DFT results

At the r²SCAN level, orthorhombic ScY3CSb2 [No. 71] shows a unit cell volume (Z = 2) of 338.2 Å³. According to HSE06+D3, monoclinic RhBr3 [No. 12] has a unit cell volume of 428.4 Å³, a number of atoms in the cell of 16 and a volume per atom of 26.77 Å³. At the r²SCAN level, tetragonal Li2O [No. 141] shows a volume of the unit cell (Z = 4) of 108.5 Å³. According to GGA-PBEsol, NbWMo [P3m1] has a unit cell volume of 48.20 Å³ and a number of atoms in the cell of 3. According to HSE06+D3(BJ), 1T-HfSe2 [P-3m1] has a unit-cell volume of 70.21 Å³ and a number of atoms in the cell of 3. According to HSE, monoclinic Mg2STe [No. 8] has a cell volume V (8 atoms) of 222.0 Å³. At the PET-OMAD-S (machine-learned potential) level, CdHgZnTe3 [P3m1] shows a unit cell volume of 193.5 Å³ and a number of atoms in the cell of 6. According to GGA-PBE, Si2CGe [R3m] has a unit cell volume (hexagonal axes) of 194.7 Å³ and a number of atoms in the cell of 12. At the r2SCAN+D3(BJ) level, wurtzite CdTe shows a cell volume V of 137.4 Å³ and a number of formula units Z of 2. According to HSE, orthorhombic CoCa2O3 [No. 71] has a volume of the conventional unit cell (12 atoms) of 147.3 Å³. According to r2SCAN-L, orthorhombic Au2GeSSe2 [No. 36] has a cell volume (24 atoms) of 652.7 Å³. At the GGA-PBEsol level, tetragonal Pb4HgNi [No. 97] shows a unit cell volume (12 atoms) of 295.3 Å³ and a volume per atom of 24.61 Å³. According to rMS-RPBEl, tetragonal Sn3HfO8 [No. 115] has a unit cell volume (Z = 1) of 169.3 Å³. At the optB88-vdW level, monoclinic Ti3TaSi4 [No. 6] shows a volume of the unit cell (8 atoms) of 120.4 Å³ and a volume per atom of 15.05 Å³. At the r2SCAN+rVV10 level, trigonal HfGa2Cl6 [No. 162] shows a conventional cell volume (Z = 1) of 260.2 Å³. At the EAM (force field) level, TiAl5 [Cmmm] (remark: doubtful: it relaxed to a cell whose proportions differ from the given one's by over 8%) shows a volume of the conventional unit cell of 198.0 Å³ and a number of formula units Z of 2. According to r²SCAN, hexagonal Mn3Nb3Ge2Si [No. 189] has a unit-cell volume (9 atoms) of 135.7 Å³. According to GGA-PBE, rhombohedral PtFe3Zr2 [No. 166] has a cell volume V (hexagonal axes, Z = 3) of 274.3 Å³. At the r2SCAN+U level, cubic CrF2 [No. 229] shows a unit cell volume of 466.0 Å³ and a number of formula units Z of 6. According to r²SCAN, BaLaScHfO6 [F-43m] has a volume of the unit cell of 560.4 Å³ and a number of atoms in the cell of 40. At the optB86b-vdW level, tetragonal Ni2AuSi [No. 140] shows a unit-cell volume of 205.8 Å³ and a number of formula units Z of 4. At the r2SCAN+rVV10 level, orthorhombic CuMg2 [No. 70] shows a unit cell volume of 844.8 Å³ and a number of formula units Z of 16. At the GGA-PBEsol level, tetragonal Lu2Ba3S6 [No. 139] shows a cell volume V (22 atoms) of 620.6 Å³ and a volume per atom of 28.21 Å³. At the GGA-PBEsol level, rhombohedral GaInO3 [No. 161] shows a unit-cell volume (hexagonal axes, 30 atoms) of 336.5 Å³.